Simulation summary

Ta2NbMoS8 in Pmm2 by HSE06+D3(BJ) => calculated band gap E_g 0.00 eV
CoGeTe in Pbca, I_Te center, in the growth limit that most favours this defect by r²SCAN with HSE06 band edges => formation energy (E_F = E_g/2) 1.60 eV
Ti₁₁B₁₀ in Cmmm by r2SCAN => calculated band gap E_g 0.00 eV
BaCdS2 in Pnma by r²SCAN+rVV10 => bulk elastic modulus 47 GPa
V2MoNi in P4/mmm, at 1.5 GPa by WC (remark: doubtful) => ⟨v_F⟩ 2.412 10⁵ m/s
CaBeO₂ in P3₁21 by r2SCAN => volume 10.5 Å³ per atom
Au₃InSn in Pmmn by r2SCAN => Fermi-level DOS projected onto Au 5d orbitals (per eV per Au atom) 0.10, Fermi-level DOS projected onto In 5s orbitals (per eV per In atom) 0.16, Fermi-level DOS projected onto In 5p orbitals (per eV per In atom) 0.37, Fermi-level DOS projected onto Sn 5s orbitals (per eV per Sn atom) 0.087, Fermi-level DOS projected onto Sn 5p orbitals (per eV per Sn atom) 0.54
CoGa2TeO6 in C2/c by r²SCAN+U => volume 12.1 Å³ per atom
MgTaN₂ in I4₁/amd, (101) facet, 3.8 Å thick film by HSE06 => conduction band minimum below the vacuum level 2.67 eV
Ta5NbRh2 in P-4m2 by r2SCAN => electric field gradient V_zz at Nb 9.69 ×10²¹ V/m², Nb quadrupolar asymmetry parameter η_Q 0.00, magnitude of C_Q(Nb) 75.0 MHz, highest Nb NQR frequency 12.5 MHz, electric field gradient V_zz at Rh 0.85 ×10²¹ V/m², Rh quadrupolar asymmetry parameter η_Q 0.40
MnTeSe4 in C2/m by r²SCAN+rVV10 => bulk elastic modulus 34 GPa
Ti₃PdZn₂ in P4mm by r2SCAN => logarithmic volume derivative of the magnetic moment 3.68, inverse volume compressibility 136 GPa